Calculated properties

According to r²SCAN shifted to the HSE06 gap, Li2SrOs2O7 (I4/mmm) has an ordinary refractive index at 589 nm of 3.69 and a refractive index n in the crystallographic c direction at λ = 589 nm of 2.72. At the r2SCAN level, SrCu2Ga2Al (Cmcm, no. 63) shows an EFG V_zz (Al) of 1.23 ×10²¹ V/m², an aluminum electric field gradient (EFG) asymmetry parameter of 0.77, an abs(C_Q) for Al of 4.37 MHz and a highest pure quadrupole resonance frequency of aluminum of 1.20 MHz.